First-principles data

Q: What does DFT-r2SCAN give for orthorhombic CaVO$_3$ (at 8 GPa)?
A: The longest distance from Ca to its first shell of neighbours is 2.584 Å and the change in volume is -3.618 %.